Calculated properties

MnAuLi [I4mm], spins up-up-down
functional: DFT (r2SCAN)
density of electronic states g(E) within roughly 0.4 eV on either side of the Fermi level: 0.428 states/eV per atom
spin polarization P close to the Fermi level: -11.52 %
largest atomic spin magnetic moment: 4.188 μ_B
energy difference ΔE with respect to the FM-initialised solution: 77.83 meV per Mn atom

Ba2CaPd3O6 [Fmmm]
functional: r2SCAN+SOC
intrinsic a-axis conductivity per unit relaxation time (σa/τ) at T = 900 K: 0.00051 ×10¹⁸ per Ω m s
intrinsic b-axis conductivity normalised by the relaxation time τ at 900 K: 0.00022 ×10¹⁸ per Ω m s
intrinsic electrical conductivity in the c direction divided by the relaxation time at 900 K: 0.00019 ×10¹⁸ per Ω m s

Pd8CuAs2 [Cm]
functional: DFT (r2SCAN)
magnitude of the As quadrupole coupling constant: 30.3 MHz
highest ν_NQR(As): 17.1 MHz

Rb3CaCu2F9 [P-3m1]
functional: hybrid DFT (HSE06)
calculated minimum direct band gap: 3.43 eV

CsPbBrCl2 [P4/mbm]
functional: r2SCAN+rVV10
EFG Vzz (Br): 17.8 ×10²¹ V/m²
(Vxx − Vyy)/Vzz at the Br site: 0.00
magnitude of the Br quadrupole coupling constant: 133 MHz
highest ν_NQR(Br): 66.6 MHz
EFG Vzz (Cl): 7.86 ×10²¹ V/m²
(Vxx − Vyy)/Vzz at the Cl site: 0.09

SrZnOTe [P6_3mc]
functional: r2SCAN shifted to the HSE06 gap
static refractive index n(0): 2.33
high-frequency relative permittivity: 5.42
refractive index at 589 nm: 2.47
double refraction at long wavelengths: 0.190
optical birefringence at 589 nm: 0.262
Abbe's number: 12

ordered CaTe0.8S0.2 [Immm]
functional: r2SCAN+rVV10
rms vibrational amplitude of calcium along a single axis at T = 298 K: 0.114 Å
rms vibrational amplitude of tellurium along a single axis at T = 298 K: 0.096 Å
rms vibrational amplitude of sulfur along a single axis at T = 298 K: 0.108 Å

Co2HfSi2 [I4/mmm], +1.5% biaxial strain in the (100) plane
functional: DFT-PBEsol
dimensionless electron–phonon coupling λel-ph: 0.222
electron MFP at 300 K: 10.03 nm

HfTa3Fe8 [R3m]
functional: r2SCAN+SOC
magnetocrystalline anisotropy coefficient: -1.72 MJ/m³
magnetocrystalline anisotropy (MCA): -0.22 meV per magnetic atom
net spin magnetization: 1.12 T

BaAu2O4(100) (I4_1/a) deposited on 4H silicon carbide (10-10)
functional: r2SCAN+rVV10
interface separation energy: 4.43 J m-2
minimum interfacial distance: 1.61 Å
interface dipole: 0.43 eV

NbSe3(001) slab [P2_1/m], top layer Se, then Nb, a half layer of Se and Se
functional: r2SCAN+rVV10
work function Φ: 4.97 eV

Pnma Ni2Si(101) on P42/mnm NiF2(110)
functional: r2SCAN+rVV10
minimum interfacial distance: 1.74 Å
interface dipole: -0.790 eV

Nb2CSe2 [R-3m]
functional: r2SCAN+rVV10
real part of the dielectric constant at a wavelength of 633 nm: 10
imaginary part of the dielectric function at 633 nm: 9.2

InGaAl2N4 [C2/m]
functional: BEEF-vdW
volume: 10.0 Å3/atom

orthorhombic SiS2(010) slab, top layer S, then Si, from the bulk band edges
functional: r2SCAN+rVV10
E_vac − E_CBM: 3.33 eV

Na5WO4N [Cmc2_1]
functional: DFT (r2SCAN)
EFG Vzz (W): 27.5 ×10²¹ V/m²
(Vxx − Vyy)/Vzz at the W site: 0.19
EFG Vzz (N): -2.16 ×10²¹ V/m²
(Vxx − Vyy)/Vzz at the N site: 0.35
magnitude of the N quadrupole coupling constant: 1.07 MHz
highest ν_NQR(N): 0.892 MHz

AlB2-type MgB2 [P6/mmm]
functional: DFT (r2SCAN)
remark: metallic, and in good metals electrons carry most of the heat
κel at 300 K from the Wiedemann–Franz relation: 110 W m-1 K-1
Pugh ratio (K/G): 1.20
speed of longitudinal sound waves: 11.0 km/s
transverse wave speed cT: 6.92 km/s
vm: 7.62 km/s
θD: 1069 K
minimum lattice thermal conductivity κ_min: 3.1 W m-1 K-1
measured: Debye temperature 750 K (calorimetric, from zero-field background analysis, specific heat)

CaP4O11 [P2_1/c]
functional: hybrid DFT (HSE06)
calculated bandgap: 7.42 eV

Mg2Ir [I4/mmm]
functional: DFT (r2SCAN)
iridium 5d occupation number per atom: 8.7
occupied Ir 5d band center relative to the Fermi level: -2.23 eV

C30H28N2O14Zn3 [P-1]
functional: r2SCAN+rVV10
conduction-band effective mass: 33.00 m₀

Y2Bi [P4/nmm]
functional: r2SCAN+rVV10
free-carrier plasma frequency: 2.90 eV
√⟨v_F²⟩: 3.95 ×10⁵ m/s
product of resistivity and mean free path: 23.7 ×10⁻¹⁶ Ω m²
lowest plasma frequency ωp: 1.43 eV
maximum Drude plasma frequency: 3.40 eV
ρ0λ along the best axis: 17.5 ×10⁻¹⁶ Ω m²

Hf3Re3N [Fd-3m]
functional: DFT-PBEsol
E_form: -0.80 eV/atom

ScHf4Ti [Amm2]
functional: DFT-PBEsol
E_form: 0.01 eV/atom

Pd2NiPtSi2 [P2_1/m], 2 + 2 superlattice
functional: r2SCAN+rVV10
density of electronic states g(E) within roughly 0.4 eV on either side of the Fermi level: 0.190 states/eV per atom